Calculations on C32H40N2O4 [P1] with r2SCAN+rVV10 yield an energy above hull of 119 meV/atom, a cohesive energy of 4.82 eV/atom and a density of 1.32 g/cm³.
Calculations on O19 Sb6 Sr4 [I23] with r2SCAN shifted to the HSE06 gap yield an onset of direct absorption at 10 per μm of 5.43 eV, a direct absorption at 589 nm of 0.00 per μm and an efficiency of an ideal solar cell 0.5 μm thick by direct absorption of 0.2 %.
With DFT-r2SCAN, we obtain for Fe1 Mn1 Si2 Zr1 [I-4m2] a shear modulus of 79.8 GPa, a Young's modulus of 200 GPa, a Poisson ratio of 0.25, a density of 5.96 g/cm³, a hydrostatic bulk modulus of 136 GPa and a universal anisotropy index of 1.4.
Calculations on a (11-20)-oriented Ag2 Ga1 In1 Y4 surface [R-3m] (10.2 Å film) with DFT-PBEsol yield a work function of 3.6 eV.
With DFT-HSE06, we obtain for the Cl 2p3/2 core level of Cl1 I1 Pb1 [Pnma] a binding energy from the valence band top of 196.11 eV.
Calculations on In5 La1 Sc4 [P4/mmm] with DFT-r2SCAN yield a unscreened plasma energy of free electrons of 2.84 eV, a least unscreened plasma energy over polarisations of 1.88 eV, a lowest plasmon of 12.36 eV, a plasmonic quality −ε1/ε2 at 633 nm of 0.12, a sunlight absorbed by an opaque piece of 41 % and a daylight through a 10 nm film of 24 %.
Calculations on Bi1 Rh3 Te5 [P2/m] with DFT-r2SCAN yield a resistivity times mean free path along worst axis of 34.5 ×10⁻¹⁶ Ω m².
Calculations on Al2 Ni1 [C2/m] with EAM (force field) yield a volume of 13 Å³ per atom.
With DFT-r2SCAN, we obtain for type-I clathrate Si [Pm-3n] (at 300 K) a frequency below which heat is carried in 100 nm grains (50%) of 115 cm-1 and a frequency below which heat is carried in 100 nm grains (90%) of 243 cm-1.
Calculations on amorphous SiO2/largely crystalline HfO2 with an oxide layer of 75% Ti and 25% Mo with DFT-r2SCAN (remark: a learned potential made the glass) yield a threshold shift of -0.128 V, an added thickness of 2.980 Å and an energy per cation from its crystalline oxide of 0.109 eV.
With r2SCAN + SOC, we obtain for mobile holes (h⁺) in As1 O8 V1 Y2 [I-4m2] a Seebeck coefficient at 900 K (doping 1e+18 per cm³) of 874 μV/K, a Seebeck coefficient at 900 K (doping 1e+19 per cm³) of 676 μV/K, a Seebeck coefficient at 900 K (doping 1e+20 per cm³) of 478 μV/K and a Seebeck coefficient at 900 K (doping 1e+21 per cm³) of 282 μV/K.
Calculations on Bi2Mo3O12 [C2/c] with DFT-r2SCAN yield an elastic constant (C11) of 98.4 GPa, an elastic constant (C12) of 13.1 GPa, an elastic constant (C13) of 39.9 GPa, an elastic constant (C22) of 76.5 GPa, an elastic constant (C23) of 34.6 GPa and an elastic constant (C33) of 103 GPa.
Calculations on Ba5In4Te4S7 [Imm2] (at 600 K) with r2SCAN+rVV10 yield a cubic forces at classical thermal displacements percent of harmonic of 29, a four phonon percent of heat carrying phonons scattering of 20 and a tunnelling percent of conductivity of 22.
Calculations on a Te-on-Tl antisite defect in Bi1 Te2 Tl1 [R-3m] with DFT-HSE06 (remark: further charges may be stable) yield a transition level above valence band (+1/0) of 0.67 eV and a transition level below conduction band (+1/0) of 0.00 eV.
With DFT-r2SCAN, we obtain for cotunnite-type ThS2 (at 300 K) a median free path (heat carriers) of 22 nm, a median speed (heat carriers) of 2.0 km/s and a median lifetime (heat carriers) of 10 ps.
With DFT-r2SCAN, we obtain for Hf1 N4 V1 Zr2 [P2/m] a density of 8.548 g/cm³, a mean distance to the nearest neighbour of 2.228 Å, a lattice constant a of 5.473 Å, a lattice constant b of 3.214 Å, a lattice constant c of 5.487 Å and a β of the conventional cell of 109.6 °.